Calculated properties

crystal  symmetry  system  method  remark  result
Ag3B5O9  P-6m2  -  r²SCAN  -  magnetic moment per atom 0.0 Bohr magnetons per atom
TaO2Cl  Cmcm  -  r2SCAN+rVV10  -  electron m* (∥ a) 0.28 m₀; effective mass of electrons along the crystallographic c axis 0.44 m₀
RuTi2O6  P21/c  transition: Néel  r2SCAN+U fit to orders, Monte Carlo  -  Néel point from a spin-model fit to magnetic orders 203 K
HgYb  Pm-3m  neutral ytterbium vacancy, 32 atoms/cell  GGA-PBEsol  doubtful: the average over energy may be far from the value at the Fermi level itself, and can even change the other way  DOS near EF (about ±0.4 eV) 5.342 states/eV per atom